When Cu3Au2Zn6 in Imm2 is calculated with DFT (r2SCAN), the width of hyperbolic range is 0.00 eV and the mean interband ε2 from 800 to 2500 nm is 48.

When Ca6SeS5 in C2/m is calculated with DD-RSH-CAM+SOC, the computed band gap is 4.0 eV.

We ran DFT (r2SCAN) on a vacancy on the Cd sublattice (VCd) in zincblende CdTe in F-43m and found that its transition level above valence band (0/-2) is 0.23 eV.

We ran DFT (r2SCAN) on Ti6AgTe2 in P-62m and found that its volume is 18 Å³/atom.

We ran r2SCAN shifted to the HSE06 gap on KEuO2 in P63/mmc and found that its refractive index at long wavelengths is 1.82, its electronic permittivity is 3.30, its refractive index at 589 nm is 1.86, its birefringence at long wavelengths is 0.128, its birefringence at 589 nm is 0.152 and its Abbe number is 27.

When CsScSTe in R3m is calculated with DFT (PBEsol), the bulk modulus is 41 GPa.

When BaSrCa2Te4 in P2/m is calculated with r2SCAN and r2SCAN+rVV10, the static dielectric constant is 11.

When TlLaSn2Cl8 in P-1 is calculated with r2SCAN+rVV10, the field gradient Vzz (Tl) is -9.07 ×10²¹ V/m², the field gradient's asymmetry (Tl) is 0.28, the field gradient Vzz (La) is -5.85 ×10²¹ V/m², the field gradient's asymmetry (La) is 0.10, the quadrupole coupling size (La) is 29.1 MHz and the highest NQR line (La) is 6.24 MHz.